Calculated properties

Q: What does r²SCAN give for Pd3Mo on amorphous HfO2 (remark: a learned potential made the glass)?
A: The vacuum work function of the electrode cleaved from the insulator is 4.583 eV and the unrelaxed work of separation is 1.242 J/m^2.

Task: estimate the PBEsol result for zinc-blende aluminium nitride (at 6 GPa).
Answer: isotropic average of the lattice thermal conductivity tensor at room temperature 335.5 W/(m·K) and κ_l,avg (300 K, no isotope scattering) 336.2 W/(m·K)
Measurements on AlN (P63mc) at ambient pressure find a thermal conductivity of 180 W/(m K) (ceramic, sintered).

Q: What does SevenNet-0 (machine-learned potential) give for Sn2Ge4SiC (Fmm2) (+0.8% uniaxial strain along [001]) (remark: doubtful: it relaxed to a cell whose proportions differ from the given one's by over 8%)?
A: The mean atomic volume is 22.5 Å³ per atom.

Q: What does r²SCAN give for Y4Zn3Sn (R-3m)?
A: The C11 is 128 GPa, the C12 is 42.6 GPa, the C13 is 32.5 GPa, the C33 is 121 GPa, the C44 is 33.4 GPa and the C14 is -14.9 GPa.

Task: estimate the r2SCAN+U result for InCrSbO6 (P42nm).
Answer: hull distance 69 meV/atom, ρ_calc 6.30 g/cm³ and formation energy per atom including spin-orbit coupling -1.833 eV atom⁻¹

Q: What does r²SCAN give for BaAu2Ga6 (P4/mmm) (remark: metallic, and in good metals electrons carry most of the heat)?
A: The B/G ratio is 2.56, the speed of sound (longitudinal) is 3.46 km s⁻¹, the transverse speed of sound is 1.75 km s⁻¹, the v_m is 1.96 km s⁻¹, the characteristic Debye temperature Θ is 213 K and the glass limit of κ_lat is 0.51 W/(m·K).

Q: What does r2SCAN+rVV10 give for C3H3O3N2Br (P21/m)?
A: The ΔH_f is -0.08 eV atom⁻¹.

Q: What does HSE06 give for Pt4NiCd (P4/mmm) (remark: doubtful: it includes the strain energy of another functional's geometry)?
A: The ΔH_f is -0.28 eV atom⁻¹.

Q: What does r²SCAN give for V4W3Mo4 (I4/mmm)?
A: The ε′(633 nm) is -1.9 and the dielectric loss factor ε″ at 633 nm wavelength is 26.

Task: estimate the HSE06 result for CaIrO4 (P2/c).
Answer: max. atomic moment 0.99 μB, μ_0M 0.00 T and ferromagnetic stabilization energy relative to the lowest competing magnetic order -125 meV per magnetic atom

Q: What does r²SCAN give for CuMoO3F2 (P2_1/m)?
A: The band gap pressure coefficient is -41.6 meV/GPa, the calculated change in band gap per unit volumetric strain is 3.04 eV, the calculated logarithmic volume derivative of the minimum direct bandgap is 3.08 eV, the d ln M/d ln V is 0.05 and the inverse volume compressibility is 73.1 GPa.

Q: What does r²SCAN give for boron subphosphide (B6P) (R-3m)?
A: The constant-volume temperature coefficient of the bandgap at room temperature is -0.19 meV/K, the fixed-lattice el-ph contribution to ΔE_g(ZPR) is -156 meV and the electron-phonon renormalization of the band gap at room temperature (fixed lattice) is -178 meV.

Task: estimate the WC result for Sr2Sn2SeS3 (I4/mmm).
Answer: calculated VBM–CBM gap 0.00 eV

Q: What does r2SCAN+rVV10 with HSE06 band edges give for P63/mmc WS2(0001) on Pm-3m PbTiO3(100)?
A: The VBO (WS2 − PbTiO3) is 0.70 eV and the CBO (WS2 − PbTiO3) is -0.50 eV.

Task: estimate the r²SCAN result for Ta3Nb4Ni6 (R-3m).
Answer: C11 367 GPa, C12 147 GPa, C13 144 GPa, C33 376 GPa, C44 83.4 GPa and C14 2.9 GPa

Task: estimate the HSE06 result for (C10H10N2I)(PF6) (C2/m).
Answer: calculated smallest direct gap 4.67 eV, calculated band gap with SOC 4.56 eV and calculated smallest same-k valence-to-conduction gap with SOC 4.56 eV

Q: What does r²SCAN give for the GaAs (110)/NiSi2 interface?
A: The interfacial energy is 0.93 J/m^2.

Q: What does HSE06 give for the (110) facet of ZrTiPdIn (P4mm) (8.5 Å film)?
A: The calculated VBM–CBM gap is 0.00 eV.

Q: What does r2SCAN with HSE06 band edges give for Sc3Ir on amorphous HfO2 (remark: a learned potential made the glass; doubtful)?
A: The p-type Schottky barrier height is 4.486 eV.

Task: estimate the TM result for ScNi2Cd (Fm-3m).
Answer: mean atomic volume 14.8 Å³ per atom

Q: What does r²SCAN give for ScZr2Pd9 (P4/mmm)?
A: The occupation n_3d per Sc atom is 1.7, the E_F-referenced center of mass of the occupied Sc 3d partial DOS is -2.73 eV, the occupation n_4d per Zr atom is 2.8, the E_F-referenced center of mass of the occupied Zr 4d partial DOS is -3.25 eV, the occupation n_4d per Pd atom is 9.3 and the E_F-referenced center of mass of the occupied Pd 4d partial DOS is -3.18 eV.

Q: What does r²SCAN give for La2RhSi (P2_1/m)?
A: The bulk modulus is 70 GPa.

Q: What does r²SCAN give for CrCoP2 (Pmc2_1)?
A: The ΔH_f is -0.51 eV atom⁻¹.

Q: What does r2SCAN+rVV10 give for the LaAlO3 (11−20) (rhombohedral perovskite type)/V (110) interface (remark: this method failed a lab check: a work of adhesion's change between two substrates)?
A: The separation work is 2.37 J/m^2, the metal–substrate work of adhesion W_a (not exceeding 2σ_metal) is 2.37 J/m^2 and the contact angle is 101 deg.

Q: What does r2SCAN+rVV10 give for ordered GeTe0.8S0.2 (Imm2) (remark: has imaginary modes; without LO-TO splitting)?
A: The maximum zone-center phonon frequency (no LO-TO splitting) is 226 1/cm.

Q: What does r²SCAN give for the (110) facet of nickel cobalt sulphide (NiCo2S4) (Fd-3m) (top layer half a plane of S, then half a plane of Co, half a plane of S and NiCoS2)?
A: The outward shift δz of outer S atoms with respect to mid-slab is -0.10 Å.

Q: What does HSE06 give for Ba3Cr2SbO9 (Ama2)?
A: The calculated VBM–CBM gap is 1.04 eV.

Q: What does r²SCAN give for the tungsten 4f core state in V3W5 (Im-3m) (reference: tungsten, in space group 229)?
A: The XPS binding energy referenced to E_F is 30.51 eV, the core-electron binding energy shift (ΔCEBE) is -0.89 eV, the initial-state contribution to the core-level shift is -0.83 eV and the final-state part of the XPS binding energy shift is -0.05 eV.

Q: What does r2SCANh give for LaHf3N5 (Cmcm)?
A: The ΔH_f is -1.91 eV atom⁻¹.

Q: What does HSE06 give for Ca2TeF2 (I4/mmm)?
A: The calculated smallest direct gap is 3.34 eV, the calculated band gap with SOC is 2.24 eV and the calculated smallest same-k valence-to-conduction gap with SOC is 3.07 eV.

Q: What does r²SCAN give for Ba2EuB6O12 (R-3)?
A: The magnetic moment is 0.33 μ_B/atom.

Q: What does r²SCAN give for LaMg7Ni5 (Imm2)?
A: The Im ε_inter at ħω = 0.5 eV is 110, the Im ε_inter at ħω = 0.75 eV is 58, the Im ε_inter at ħω = 1 eV is 39, the Im ε_inter at ħω = 1.25 eV is 30, the Im ε_inter at ħω = 1.5 eV is 23 and the Im ε_inter at ħω = 2 eV is 16.